[r2SCAN, harmonic] Na7Lu8CuS16 (Cm, monoclinic), element: Cu: ratio of the frequencies just above and just below the lowest phonon gap in r2SCAN (1 for a gapless spectrum) = 1, r2SCAN ZPE = 34.1 meV per atom, r2SCAN phonon entropy S_ph(298 K) = 1014 J/(mol K), copper phonon band centre ω_av (r2SCAN) = 110 cm-1, mean force constant of Cu (r2SCAN) = 56 N/m, RMS displacement of Cu along one axis at 0 K (r2SCAN) = 0.0532 Å
[r2SCAN, harmonic] CoNiBe3 (Cmcm, orthorhombic), element: Ni: ratio of the frequencies just above and just below the lowest phonon gap in r2SCAN (1 for a gapless spectrum) = 1.26, r2SCAN ZPE = 73.4 meV per atom, r2SCAN phonon entropy S_ph(298 K) = 76.5 J/(mol K), nickel phonon band centre ω_av (r2SCAN) = 237 cm-1, mean force constant of Ni (r2SCAN) = 221 N/m, RMS displacement of Ni along one axis at 0 K (r2SCAN) = 0.0369 Å
[r2SCAN+rVV10, harmonic] vacancy-ordered double perovskite Cs2SnI6, element: Cs: ratio of the frequencies just above and just below the lowest phonon gap in r2SCAN (1 for a gapless spectrum) = 1.16, r2SCAN ZPE = 12.9 meV per atom, r2SCAN phonon entropy S_ph(298 K) = 511.2 J/(mol K), C_v (r2SCAN, harmonic, T = 298 K) = 221.4 J/(mol K), cesium phonon band centre ω_av (r2SCAN) = 43 cm-1, RMS displacement of Cs along one axis at 298 K (r2SCAN) = 0.197 Å
[r2SCAN, harmonic] Pa3Co3Sb4 (I-43d, cubic), element: Sb: ratio of the frequencies just above and just below the lowest phonon gap in r2SCAN (1 for a gapless spectrum) = 1.11, r2SCAN ZPE = 26.1 meV per atom, r2SCAN phonon entropy S_ph(298 K) = 372 J/(mol K), antimony phonon band centre ω_av (r2SCAN) = 147 cm-1, mean force constant of Sb (r2SCAN) = 168 N/m, RMS displacement of Sb along one axis at 0 K (r2SCAN) = 0.033 Å
[r2SCAN+rVV10, harmonic] BaPtSb (P-6m2, hexagonal), element: Sb: ratio of the frequencies just above and just below the lowest phonon gap in r2SCAN (1 for a gapless spectrum) = 1.36, r2SCAN ZPE = 17.4 meV per atom, r2SCAN phonon entropy S_ph(298 K) = 144.3 J/(mol K), antimony phonon band centre ω_av (r2SCAN) = 121 cm-1, mean force constant of Sb (r2SCAN) = 128 N/m, RMS displacement of Sb along one axis at 0 K (r2SCAN) = 0.0399 Å
[r2SCAN, harmonic] Ca4PtO6 (R-3c, rhombohedral), element: Ca: ratio of the frequencies just above and just below the lowest phonon gap in r2SCAN (1 for a gapless spectrum) = 1.07, r2SCAN ZPE = 58.7 meV per atom, r2SCAN phonon entropy S_ph(298 K) = 227 J/(mol K), calcium phonon band centre ω_av (r2SCAN) = 220 cm-1, mean force constant of Ca (r2SCAN) = 131 N/m, RMS displacement of Ca along one axis at 0 K (r2SCAN) = 0.0472 Å
[r2SCAN, harmonic] B2 RhGa (Pm-3m, cubic): ratio of the frequencies just above and just below the lowest phonon gap in r2SCAN (1 for a gapless spectrum) = 1, r2SCAN ZPE = 29.9 meV per atom, r2SCAN phonon entropy S_ph(298 K) = 66.6 J/(mol K)
[r2SCAN, harmonic] Heusler HoPd2Pb: ratio of the frequencies just above and just below the lowest phonon gap in r2SCAN (1 for a gapless spectrum) = 1, r2SCAN ZPE = 15.2 meV per atom, r2SCAN phonon entropy S_ph(298 K) = 202.8 J/(mol K)
[r2SCAN+D4, harmonic] AlTeBr3Cl4 (P213): ratio of the frequencies just above and just below the lowest phonon gap in r2SCAN (1 for a gapless spectrum) = 1.14, r2SCAN ZPE = 29.1 meV per atom, r2SCAN phonon entropy S_ph(298 K) = 391.5 J/(mol K)
[r2SCAN, harmonic] Sr2AlSbO6 (I4/m, tetragonal), element: Sb: ratio of the frequencies just above and just below the lowest phonon gap in r2SCAN (1 for a gapless spectrum) = 1.02, r2SCAN ZPE = 64.8 meV per atom, r2SCAN phonon entropy S_ph(298 K) = 200 J/(mol K), antimony phonon band centre ω_av (r2SCAN) = 262 cm-1, mean force constant of Sb (r2SCAN) = 650 N/m
[r2SCAN, harmonic] Cs2Mg2(SO4)3 (P213, cubic): ratio of the frequencies just above and just below the lowest phonon gap in r2SCAN (1 for a gapless spectrum) = 1.17, r2SCAN ZPE = 87.4 meV per atom, r2SCAN phonon entropy S_ph(298 K) = 372 J/(mol K)
[r2SCAN+D4, harmonic] AuCl (Cmme): ratio of the frequencies just above and just below the lowest phonon gap in r2SCAN (1 for a gapless spectrum) = 1.64, r2SCAN ZPE = 25.3 meV per atom, r2SCAN phonon entropy S_ph(298 K) = 91.4 J/(mol K), C_v (r2SCAN, harmonic, T = 298 K) = 47.2 J/(mol K); vs experimental value: AuCl (I41/amd): heat capacity 48.7 J/(mol K) (298 K)
[r2SCAN, harmonic] BeWN2 (P63mc), element: Be: ratio of the frequencies just above and just below the lowest phonon gap in r2SCAN (1 for a gapless spectrum) = 1.05, r2SCAN ZPE = 93.1 meV per atom, r2SCAN phonon entropy S_ph(298 K) = 47.6 J/(mol K), beryllium phonon band centre ω_av (r2SCAN) = 542 cm-1, mean force constant of Be (r2SCAN) = 178 N/m, RMS displacement of Be along one axis at 0 K (r2SCAN) = 0.0627 Å
[r2SCAN, harmonic] Na3Tm5Ag2Te10 (P-3m1), element: Ag: ratio of the frequencies just above and just below the lowest phonon gap in r2SCAN (1 for a gapless spectrum) = 1, r2SCAN ZPE = 17.9 meV per atom, r2SCAN phonon entropy S_ph(298 K) = 928 J/(mol K), silver phonon band centre ω_av (r2SCAN) = 50 cm-1, mean force constant of Ag (r2SCAN) = 18 N/m
[r2SCAN, harmonic] Ga2Al4O9 (P-3c1, trigonal): ratio of the frequencies just above and just below the lowest phonon gap in r2SCAN (1 for a gapless spectrum) = 1, r2SCAN ZPE = 85.9 meV per atom, r2SCAN phonon entropy S_ph(298 K) = 183 J/(mol K)
[r2SCAN, harmonic] ReAlGe (I4mm, tetragonal), element: Ge: ratio of the frequencies just above and just below the lowest phonon gap in r2SCAN (1 for a gapless spectrum) = 1.05, r2SCAN ZPE = 42.2 meV per atom, r2SCAN phonon entropy S_ph(298 K) = 78.3 J/(mol K), germanium phonon band centre ω_av (r2SCAN) = 204 cm-1, mean force constant of Ge (r2SCAN) = 194 N/m, RMS displacement of Ge along one axis at 0 K (r2SCAN) = 0.0352 Å
[r2SCAN+rVV10, harmonic] LiBF4 (I41/amd, tetragonal), element: Li: ratio of the frequencies just above and just below the lowest phonon gap in r2SCAN (1 for a gapless spectrum) = 1.17, r2SCAN ZPE = 80.4 meV per atom, r2SCAN phonon entropy S_ph(298 K) = 119.4 J/(mol K), C_v (r2SCAN, harmonic, T = 298 K) = 105.0 J/(mol K), lithium phonon band centre ω_av (r2SCAN) = 226 cm-1, RMS displacement of Li along one axis at 298 K (r2SCAN) = 0.183 Å
[r2SCAN, harmonic] Cs3BaHTe2 (I4mm, tetragonal), element: Ba: ratio of the frequencies just above and just below the lowest phonon gap in r2SCAN (1 for a gapless spectrum) = 5.42, r2SCAN ZPE = 28.3 meV per atom, r2SCAN phonon entropy S_ph(298 K) = 358.4 J/(mol K), C_v (r2SCAN, harmonic, T = 298 K) = 158.9 J/(mol K), barium phonon band centre ω_av (r2SCAN) = 52 cm-1
[r2SCAN, harmonic] NaTlS2 (I4/mcm), element: Na: ratio of the frequencies just above and just below the lowest phonon gap in r2SCAN (1 for a gapless spectrum) = 1.09, r2SCAN ZPE = 26.5 meV per atom, r2SCAN phonon entropy S_ph(298 K) = 163.6 J/(mol K), sodium phonon band centre ω_av (r2SCAN) = 94 cm-1, mean force constant of Na (r2SCAN) = 14 N/m
[r2SCAN, harmonic] Li3AuN4 (P-3m1): ratio of the frequencies just above and just below the lowest phonon gap in r2SCAN (1 for a gapless spectrum) = 3.61, r2SCAN ZPE = 76.8 meV per atom, r2SCAN phonon entropy S_ph(298 K) = 166.4 J/(mol K), C_v (r2SCAN, harmonic, T = 298 K) = 152.8 J/(mol K)
[r2SCAN, harmonic] Sr2Sb (I4/mmm, tetragonal): ratio of the frequencies just above and just below the lowest phonon gap in r2SCAN (1 for a gapless spectrum) = 1, r2SCAN ZPE = 16.7 meV per atom, r2SCAN phonon entropy S_ph(298 K) = 142.2 J/(mol K)
[r2SCAN+rVV10, harmonic] Li6HgBi (R-3m): ratio of the frequencies just above and just below the lowest phonon gap in r2SCAN (1 for a gapless spectrum) = 1.96, r2SCAN ZPE = 41.1 meV per atom, r2SCAN phonon entropy S_ph(298 K) = 245.6 J/(mol K)
[r2SCAN+rVV10, harmonic] LiBaSb (P63/mmc, hexagonal), element: Ba: ratio of the frequencies just above and just below the lowest phonon gap in r2SCAN (1 for a gapless spectrum) = 1.7, r2SCAN ZPE = 28.4 meV per atom, r2SCAN phonon entropy S_ph(298 K) = 118.2 J/(mol K), barium phonon band centre ω_av (r2SCAN) = 76 cm-1, mean force constant of Ba (r2SCAN) = 54 N/m, RMS displacement of Ba along one axis at 0 K (r2SCAN) = 0.0423 Å
[r2SCAN, harmonic] Cs2ZrF6 (P-3m1, trigonal): ratio of the frequencies just above and just below the lowest phonon gap in r2SCAN (1 for a gapless spectrum) = 1.06, r2SCAN ZPE = 38.0 meV per atom, r2SCAN phonon entropy S_ph(298 K) = 320.4 J/(mol K)
[r2SCAN+rVV10, harmonic] Fr2PoI4Br2 (I4/mmm, tetragonal): ratio of the frequencies just above and just below the lowest phonon gap in r2SCAN (1 for a gapless spectrum) = 1.5, r2SCAN ZPE = 12.4 meV per atom, r2SCAN phonon entropy S_ph(298 K) = 524.7 J/(mol K)
[r2SCAN, harmonic] LaNiPt4 (P-6m2): ratio of the frequencies just above and just below the lowest phonon gap in r2SCAN (1 for a gapless spectrum) = 1, r2SCAN ZPE = 22.6 meV per atom, r2SCAN phonon entropy S_ph(298 K) = 250.2 J/(mol K)
[r2SCAN, harmonic] Sc2Au (Pnma, orthorhombic), element: Au: ratio of the frequencies just above and just below the lowest phonon gap in r2SCAN (1 for a gapless spectrum) = 1.24, r2SCAN ZPE = 28.5 meV per atom, r2SCAN phonon entropy S_ph(298 K) = 108.9 J/(mol K), gold phonon band centre ω_av (r2SCAN) = 83 cm-1, mean force constant of Au (r2SCAN) = 96 N/m, RMS displacement of Au along one axis at 0 K (r2SCAN) = 0.0344 Å
[r2SCAN, harmonic] NaBO2 (R-3c), element: Na: ratio of the frequencies just above and just below the lowest phonon gap in r2SCAN (1 for a gapless spectrum) = 1.23, r2SCAN ZPE = 98.0 meV per atom, r2SCAN phonon entropy S_ph(298 K) = 72.4 J/(mol K), sodium phonon band centre ω_av (r2SCAN) = 179 cm-1, mean force constant of Na (r2SCAN) = 48 N/m, RMS displacement of Na along one axis at 0 K (r2SCAN) = 0.0678 Å; vs experimental value: standard entropy 73.5 J/(mol K) (298 K)
[r2SCAN, harmonic] BC2P (I-42d, tetragonal): ratio of the frequencies just above and just below the lowest phonon gap in r2SCAN (1 for a gapless spectrum) = 1, r2SCAN ZPE = 133.0 meV per atom, r2SCAN phonon entropy S_ph(298 K) = 22.0 J/(mol K)
[r2SCAN+rVV10, harmonic] Ca2LuAgSe4 (Cmmm, orthorhombic), element: Ag: ratio of the frequencies just above and just below the lowest phonon gap in r2SCAN (1 for a gapless spectrum) = 1, r2SCAN ZPE = 24.2 meV per atom, r2SCAN phonon entropy S_ph(298 K) = 328.0 J/(mol K), C_v (r2SCAN, harmonic, T = 298 K) = 192.0 J/(mol K), silver phonon band centre ω_av (r2SCAN) = 35 cm-1, RMS displacement of Ag along one axis at 298 K (r2SCAN) = 0.256 Å
[r2SCAN+rVV10, harmonic] Cs2PoI6 (Fm-3m), element: Cs: ratio of the frequencies just above and just below the lowest phonon gap in r2SCAN (1 for a gapless spectrum) = 1.65, r2SCAN ZPE = 11.5 meV per atom, r2SCAN phonon entropy S_ph(298 K) = 539.1 J/(mol K), cesium phonon band centre ω_av (r2SCAN) = 38 cm-1, mean force constant of Cs (r2SCAN) = 12 N/m
[r2SCAN+rVV10, harmonic] LuAgSe2 (P-3m1, trigonal): ratio of the frequencies just above and just below the lowest phonon gap in r2SCAN (1 for a gapless spectrum) = 1.1, r2SCAN ZPE = 20.7 meV per atom, r2SCAN phonon entropy S_ph(298 K) = 175.6 J/(mol K)